First-principles data

formula & space group & system & functional & remark & result \\
\hline
B1 MnO & - & - & DFT-r2SCAN & - & computed minimum direct band gap 2.33 eV \\
VOF & P2$_1$/m & - & r2SCAN+rVV10 & - & enthalpy of formation -2.96 eV/atom \\
Cs$_2$KTiF$_6$ & I4/mmm & - & DFT-HSE06 & - & computed minimum direct band gap 3.30 eV; ρ 4.00 g cm⁻³ \\
Al3PSb2 & I-4m2 & - & DFT-PBEsol & - & lowest zone-center optical phonon frequency (negative if imaginary) 57.46 1/cm; mean κ$_{lat}$ (T = 300 K) 22.01 W m-1 K-1; κ$_{ph}$(300 K) perpendicular to the c axis 25.04 W m-1 K-1; direction-averaged lattice contribution to the thermal conductivity at 300 K with every element isotopically pure 22.31 W m-1 K-1 \\
Mn$_2$Se$_2$S & Fddd & - & DFT-r2SCAN & - & magnetic moment per atom 1.60 μ_B/atom \\
Ba$_2$Hf$_3$O$_8$ & P$\bar{4}$m2 & - & r2SCANh & - & computed minimum direct band gap 5.00 eV; ρ 8.37 g cm⁻³; signed distance to the hull of all other phases (positive above) 30 meV per atom \\
L12 ScAl$_3$ & - & under biaxial strain of +2.4% in the (111) plane, other dimensions fixed & DFT-PBEsol & - & ρ(300 K) 8.3 μΩ-cm \\
Ac2ThGeSe3 & Cc & - & r2SCAN+rVV10 & - & ρ 8.40 g cm⁻³; signed distance to the hull of all other phases (positive above) 101 meV per atom; E$_{coh}$ 5.60 eV/atom \\
ordered Mg$_{0.5}$Hg$_{0.5}$Se & P$\bar{4}$m2 & fixed MgCdSe$_2$ cell & DFT-PBEsol & - & G$_{Hill}$ 13.91 GPa; Young's modulus E in the Hill approximation 38.31 GPa; elastic modulus C$_{11}$ 77.71 GPa; elastic modulus C$_{12}$ 34.90 GPa; elastic modulus C$_{13}$ 46.32 GPa \\
NaSiC$_2$ & P$\bar{3}$m1 & - & DFT-r2SCAN & - & ρ 1.76 g cm⁻³; signed distance to the hull of all other phases (positive above) 488 meV per atom; E$_{coh}$ 4.91 eV/atom \\
Li$_3$TlBi$_2$ & P$\bar{3}$m1 & - & DFT-r2SCAN & - & magnetic moment per atom 0.00 μ_B/atom \\
AgCuSn2 & P-3m1 & - & DFT-PBE & - & enthalpy of formation 0.05 eV/atom \\
Ca$_2$P$_2$S$_6$ & P2$_1$/c & - & r2SCAN with independent particles and HSE06's gap, where absorption reaches 1 per μm & by direct transitions alone, 0.13 eV above the indirect gap & threshold energy hν for an absorption coefficient of 1 per micron 4.35 eV \\
Ba$_2$AuBi & Fm$\bar{3}$m & - & PBEsol, at 300 K with vibrations & - & atomic volume at 300 K with phonon contributions (PBEsol) 35.11 A^3/atom \\
rutile VO$_2$ & P4$_2$/mnm & - & r2SCAN+U+rVV10 & - & largest atomic magnetic moment 0.84 μB; net magnetization 0.40 T; energy gain of the FM state over the most stable alternative spin configuration 6 meV per magnetic atom \\
Mg$_3$Rh$_3$Pb & R$\bar{3}$m & - & DFT-r2SCAN & - & enthalpy of formation -0.44 eV/atom \\